Simulation summary

Calculations on tetragonal Ga₄Ag₂Ca in I4/mmm, no. 139 with PET-MAD-S 1.6 (machine-learned potential) yield a lowest optical phonon at the zone centre (negative if imaginary) of -48.63 cm⁻¹. With Stillinger-Weber (force field), we obtain for tetragonal Zn₂HgCdS₄ in I4̄, no. 82 (cell parameters taken from CdHgZn₂Se₄) a lowest optical phonon at the zone centre (negative if imaginary) of 101.7 cm⁻¹. With optB88-vdW, we obtain for Cr3Ir in Pm-3n a lowest optical phonon at the zone centre (negative if imaginary) of 86.50 cm⁻¹. Calculations on rhombohedral Al₂Sc₃N₅ in R3̄m, no. 166 with r2SCAN meta-GGA yield a lowest optical phonon at the zone centre (negative if imaginary) of 124.1 cm⁻¹, a mean lattice thermal conductivity at 300 K of 19.38 W/(m K), a lattice thermal conductivity across the c axis at 300 K of 20.32 W/(m K) and a mean lattice thermal conductivity at 300 K with a single isotope of each element of 19.39 W/(m K). Calculations on LaFe2Si2 in I4/mmm with SevenNet-l3i5 (machine-learned potential) yield a lowest optical phonon at the zone centre (negative if imaginary) of 120.7 cm⁻¹. With SevenNet-l3i5 (machine-learned potential), we obtain for VGaCo2 in P4/mmm a lowest optical phonon at the zone centre (negative if imaginary) of -54.22 cm⁻¹. Calculations on scheelite-type yttrium orthovanadate with DFT (PBEsol) yield a lowest optical phonon at the zone centre (negative if imaginary) of 148.3 cm⁻¹, a mean electronic relative permittivity of 5.071, a long-wavelength refractive index (mean over directions) of 2.252 and a birefringence (extraordinary less ordinary index) of -0.100. In experiments on YVO4 (I41/amd), the refractive index is 1.97 (at 800 nm). In experiments on YVO4 (tetragonal, I41/amd), the size of the birefringence is 0.23 (single crystal, at 589 nm). With DFT (PBEsol), we obtain for TaAgGa in P4/nmm a lowest optical phonon at the zone centre (negative if imaginary) of 59.86 cm⁻¹.